DFT results

At the r2SCAN meta-GGA level, Ta$_2$Mn$_3$Si in #194 shows an E$_{hull}$ of 0.0 meV/atom, an E$_{coh}$ of 5.39 eV per atom, an electronic DOS g(E$_F$) of 0.74 per eV per atom, a bare linear specific-heat coefficient γ$_b$ of 10.38 mJ/(mol K²), a calculated density of 11.39 g cm⁻³ and a spin-orbit-corrected formation energy per atom of -0.354 eV per atom.